DFT results

At the r²SCAN level, orthorhombic Ba3Pt3Zn2 (Cmcm, No. 63) shows an energy above hull of 54 meV/atom, a cohesive energy of 3.99 eV/atom, a states at Fermi level of 0.45 per eV per atom, an unenhanced Sommerfeld coefficient of 8.48 mJ/(mol K²), a density of 8.61 g/cm³ and a formation energy with spin-orbit coupling of -0.681 eV/atom.
At the r²SCAN level, rhombohedral BaCuNiRh (R3m, No. 160) shows an energy above hull of 13 meV/atom, a cohesive energy of 4.11 eV/atom, a states at Fermi level of 0.44 per eV per atom, an unenhanced Sommerfeld coefficient of 4.16 mJ/(mol K²) and a density of 7.19 g/cm³.
According to r²SCAN, rhombohedral Ni2ScSn2Ti (R3m, No. 160) has an energy above hull of 6 meV/atom, a cohesive energy of 4.70 eV/atom, a states at Fermi level of 0.55 per eV per atom, an unenhanced Sommerfeld coefficient of 7.80 mJ/(mol K²), a density of 6.82 g/cm³ and a formation energy with spin-orbit coupling of -0.608 eV/atom.
At the r²SCAN level, monoclinic Cu4Sr3Zn2 (C2/m, No. 12) shows an energy above hull of 45 meV/atom, a cohesive energy of 2.76 eV/atom, a states at Fermi level of 0.48 per eV per atom, an unenhanced Sommerfeld coefficient of 10.26 mJ/(mol K²) and a density of 5.17 g/cm³.
At the r²SCAN level, LaNi2Zn (Pmmn) shows an energy above hull of 21 meV/atom, a cohesive energy of 4.01 eV/atom, a states at Fermi level of 0.47 per eV per atom, an unenhanced Sommerfeld coefficient of 4.40 mJ/(mol K²) and a density of 7.43 g/cm³.
According to r²SCAN, Sr2AgCuO4 (P4/mmm) has an energy above hull of 11 meV/atom, a cohesive energy of 4.53 eV/atom, a states at Fermi level of 0.15 per eV per atom, an unenhanced Sommerfeld coefficient of 2.80 mJ/(mol K²) and a density of 6.10 g/cm³.
According to r²SCAN, monoclinic CrMo3W6 (P21/m, No. 11) has an energy above hull of 54 meV/atom, a cohesive energy of 6.77 eV/atom, a states at Fermi level of 0.47 per eV per atom, an unenhanced Sommerfeld coefficient of 11.2 mJ/(mol K²), a density of 15.55 g/cm³ and a formation energy with spin-orbit coupling of 0.056 eV/atom.
At the r²SCAN level, monoclinic Ag2La4N (C2/m, No. 12) shows an energy above hull of 13 meV/atom, a cohesive energy of 4.35 eV/atom, a states at Fermi level of 0.69 per eV per atom, an unenhanced Sommerfeld coefficient of 11.34 mJ/(mol K²) and a density of 6.89 g/cm³.
At the r²SCAN level, monoclinic Ca2GeSi2 (C2/m, No. 12) shows an energy above hull of 96 meV/atom, a cohesive energy of 3.94 eV/atom, a states at Fermi level of 0.25 per eV per atom, an unenhanced Sommerfeld coefficient of 3.00 mJ/(mol K²) and a density of 3.06 g/cm³.
According to r²SCAN, CsCl-type MgSc has an energy above hull of 0.0 meV/atom, a cohesive energy of 2.91 eV/atom, a states at Fermi level of 1.01 per eV per atom, an unenhanced Sommerfeld coefficient of 4.78 mJ/(mol K²) and a density of 2.47 g/cm³.
According to r²SCAN, tetragonal HfMnPt2 (P4/mmm, No. 123) has an energy above hull of 93 meV/atom, a cohesive energy of 6.14 eV/atom, a states at Fermi level of 0.32 per eV per atom, an unenhanced Sommerfeld coefficient of 3.04 mJ/(mol K²), a density of 16.07 g/cm³ and a formation energy with spin-orbit coupling of -0.886 eV/atom.
At the r²SCAN level, triclinic HfSc3Y (P-1, No. 2) shows an energy above hull of 72 meV/atom, a cohesive energy of 4.44 eV/atom, a states at Fermi level of 0.96 per eV per atom, an unenhanced Sommerfeld coefficient of 11.35 mJ/(mol K²), a density of 5.20 g/cm³ and a formation energy with spin-orbit coupling of 0.069 eV/atom.
According to r²SCAN, orthorhombic Fe2Mo4Si5 (Ibam, No. 72) has an energy above hull of 58 meV/atom, a cohesive energy of 5.35 eV/atom, a states at Fermi level of 0.67 per eV per atom, an unenhanced Sommerfeld coefficient of 17.3 mJ/(mol K²) and a density of 7.28 g/cm³.
At the r²SCAN level, rhombohedral AlMg3Rh4 (R-3m, No. 166) shows an energy above hull of 0.0 meV/atom, a cohesive energy of 4.49 eV/atom, a states at Fermi level of 0.39 per eV per atom, an unenhanced Sommerfeld coefficient of 7.36 mJ/(mol K²) and a density of 7.44 g/cm³.
At the r²SCAN+rVV10 level, Rb6Au2OF (R-3m) shows an energy above hull of 18 meV/atom, a cohesive energy of 2.65 eV/atom, a states at Fermi level of 0.39 per eV per atom, an unenhanced Sommerfeld coefficient of 9.1 mJ/(mol K²), a density of 4.86 g/cm³ and a formation energy with spin-orbit coupling of -0.991 eV/atom.
According to r²SCAN, rhombohedral BaF6Ga (R-3m, No. 166) has an energy above hull of 96 meV/atom, a cohesive energy of 4.27 eV/atom, a states at Fermi level of 0.57 per eV per atom, an unenhanced Sommerfeld coefficient of 10.72 mJ/(mol K²) and a density of 4.72 g/cm³.
At the r²SCAN level, tetragonal Ir2PuSi2 (P4/nmm, No. 129) shows an energy above hull of 34 meV/atom, a cohesive energy of 6.38 eV/atom, a states at Fermi level of 0.78 per eV per atom, an unenhanced Sommerfeld coefficient of 9.25 mJ/(mol K²), a density of 13.52 g/cm³ and a formation energy with spin-orbit coupling of -1.014 eV/atom.
According to r²SCAN, orthorhombic AgSrZn (Imm2, No. 44) has an energy above hull of 11 meV/atom, a cohesive energy of 2.31 eV/atom, a states at Fermi level of 0.54 per eV per atom, an unenhanced Sommerfeld coefficient of 3.81 mJ/(mol K²) and a density of 5.86 g/cm³.
At the r²SCAN level, FeCo2Zn (P4/mmm) shows an energy above hull of 100 meV/atom, a cohesive energy of 3.94 eV/atom, a states at Fermi level of 0.40 per eV per atom, an unenhanced Sommerfeld coefficient of 3.80 mJ/(mol K²) and a density of 8.57 g/cm³.
At the r²SCAN level, Mg2PdSn2 (I41/amd) shows an energy above hull of 19 meV/atom, a cohesive energy of 3.20 eV/atom, a states at Fermi level of 0.20 per eV per atom, an unenhanced Sommerfeld coefficient of 2.30 mJ/(mol K²), a density of 6.08 g/cm³ and a formation energy with spin-orbit coupling of -0.387 eV/atom.
According to r²SCAN, rhombohedral AuBa6NiPd2 (R3, No. 146) has an energy above hull of 95 meV/atom, a cohesive energy of 3.19 eV/atom, a states at Fermi level of 0.65 per eV per atom, an unenhanced Sommerfeld coefficient of 15.3 mJ/(mol K²), a density of 5.34 g/cm³ and a formation energy with spin-orbit coupling of -0.340 eV/atom.
At the r²SCAN level, orthorhombic CuS4SnTi (Imma, No. 74) shows an energy above hull of 21 meV/atom, a cohesive energy of 4.27 eV/atom, a states at Fermi level of 0.28 per eV per atom, an unenhanced Sommerfeld coefficient of 4.69 mJ/(mol K²), a density of 4.35 g/cm³ and a formation energy with spin-orbit coupling of -0.891 eV/atom.
At the r²SCAN level, orthorhombic CuMoRh2 (Pmmn, No. 59) shows an energy above hull of 43 meV/atom, a cohesive energy of 5.25 eV/atom, a states at Fermi level of 0.46 per eV per atom, an unenhanced Sommerfeld coefficient of 4.28 mJ/(mol K²) and a density of 11.17 g/cm³.
At the r²SCAN level, Hf3RuZn2 (P4/mmm) shows an energy above hull of 23 meV/atom, a cohesive energy of 5.15 eV/atom, a states at Fermi level of 0.22 per eV per atom, an unenhanced Sommerfeld coefficient of 3.06 mJ/(mol K²), a density of 12.21 g/cm³ and a formation energy with spin-orbit coupling of -0.433 eV/atom.
According to r²SCAN, tetragonal As3Ba2GePd4 (P-4m2, No. 115) has an energy above hull of 53 meV/atom, a cohesive energy of 4.09 eV/atom, a states at Fermi level of 0.56 per eV per atom, an unenhanced Sommerfeld coefficient of 13.2 mJ/(mol K²) and a density of 7.86 g/cm³.
At the r²SCAN level, tetragonal MgZr (P4/nmm, No. 129) shows an energy above hull of 0.0 meV/atom, a cohesive energy of 3.72 eV/atom, a states at Fermi level of 0.59 per eV per atom, an unenhanced Sommerfeld coefficient of 2.78 mJ/(mol K²) and a density of 4.17 g/cm³.
According to r²SCAN, CaAgGa (C2/m) has an energy above hull of 24 meV/atom, a cohesive energy of 3.04 eV/atom, a states at Fermi level of 0.38 per eV per atom, an unenhanced Sommerfeld coefficient of 2.73 mJ/(mol K²) and a density of 5.47 g/cm³.
At the r²SCAN level, orthorhombic CuNi2 (Immm, No. 71) shows an energy above hull of 60 meV/atom, a cohesive energy of 4.34 eV/atom, a states at Fermi level of 1.15 per eV per atom, an unenhanced Sommerfeld coefficient of 8.16 mJ/(mol K²) and a density of 9.27 g/cm³.
At the r²SCAN level, SrRhPtGa2 (I-4m2) shows an energy above hull of 32 meV/atom, a cohesive energy of 4.56 eV/atom, a states at Fermi level of 0.37 per eV per atom, an unenhanced Sommerfeld coefficient of 4.35 mJ/(mol K²), a density of 9.00 g/cm³ and a formation energy with spin-orbit coupling of -0.824 eV/atom.
According to r²SCAN, orthorhombic BaIrSi (Cmce, No. 64) has an energy above hull of 0.0 meV/atom, a cohesive energy of 5.45 eV/atom, a states at Fermi level of 0.36 per eV per atom, an unenhanced Sommerfeld coefficient of 2.52 mJ/(mol K²), a density of 7.51 g/cm³ and a formation energy with spin-orbit coupling of -0.831 eV/atom.
According to r²SCAN, monoclinic Ga3La2Rh2 (C2/m, No. 12) has an energy above hull of 61 meV/atom, a cohesive energy of 4.71 eV/atom, a states at Fermi level of 0.61 per eV per atom, an unenhanced Sommerfeld coefficient of 10.01 mJ/(mol K²) and a density of 8.01 g/cm³.
According to r²SCAN, triclinic AuCoY4 (P-1, No. 2) has an energy above hull of 68 meV/atom, a cohesive energy of 4.43 eV/atom, a states at Fermi level of 0.72 per eV per atom, an unenhanced Sommerfeld coefficient of 10.26 mJ/(mol K²), a density of 6.51 g/cm³ and a formation energy with spin-orbit coupling of -0.341 eV/atom.